Q: What does r²SCAN+U give for α-Mn2V2O7 (P-1)?
A: The elastic constant (C24) is -3.6 GPa, the elastic constant (C25) is -5.6 GPa, the elastic constant (C26) is -5.2 GPa, the elastic constant (C34) is 2.1 GPa, the elastic constant (C35) is -6.0 GPa and the elastic constant (C36) is -1.9 GPa.

Task: estimate the r²SCAN result for VRuB2 (Pmc21).
Answer: elastic constant (C11) 501 GPa, elastic constant (C12) 165 GPa, elastic constant (C13) 195 GPa, elastic constant (C22) 408 GPa, elastic constant (C23) 234 GPa and elastic constant (C33) 424 GPa